Compound & Symmetry & Functional & Result \\
\hline
Pt3Ag5 & Cmmm & r2SCAN-L & unit cell volume 268.8 Å³; number of formula units Z 2 \\
PaSiAs & I4/mmm & r2SCAN+rVV10 & cell volume (12 atoms) 250.6 Å³ \\
CoI2 & R-3m & r2SCAN+rVV10 & unit cell volume (hexagonal axes, Z = 3) 275.7 Å³ \\
BaAlBO3F2 & P-62c & DFT (PBEsol) & volume of the conventional unit cell (Z = 2) 192.4 Å³ \\
PtCoAl3 & P21/m & SG4 & cell volume V (10 atoms) 146.0 Å³ \\
FeTi(PO4)2 & P21/m & r2SCAN+U & volume of the unit cell (Z = 2) 285.6 Å³ \\
Hf2ON2 & P-3m1 & DFT (PBE) & conventional cell volume 60.45 Å³; number of atoms in the cell 5 \\
TaSbSe5 & I4mm & MACE-MPA-0 (machine-learned potential) & unit cell volume (Z = 2) 663.0 Å³; volume per atom 47.36 Å³ \\
Bi2GeO5 & C2/m & r2SCAN meta-GGA & cell volume (32 atoms) 452.5 Å³ \\
LaYAl2O6 & I-42m & SevenNet-0+D3(BJ) (machine-learned potential) & volume of the conventional unit cell 210.4 Å³; number of atoms in the cell 20 \\
Sr3MnRuO7 & I4mm & r2SCAN meta-GGA & unit-cell volume 303.6 Å³; number of formula units Z 2 \\
Cs2CdGe3S8 & P212121 & vdW-DF-cx & cell volume V 1551 Å³; number of formula units Z 4 \\
NiAl & Pmmn & PET-OMAD-S (machine-learned potential) & unit cell volume 142.7 Å³; number of formula units Z 6 \\
Fe8Ge & R-3 & r2SCAN meta-GGA & unit-cell volume (hexagonal axes, 27 atoms) 320.5 Å³; volume per atom 11.87 Å³ \\
CaC2-type BaC2 & - & revPBE+D3 & unit-cell volume (6 atoms) 137.8 Å³ \\
Y7HgMn8Te8O48 & P1 & r2SCAN+U & unit cell volume (Z = 1) 895.7 Å³ \\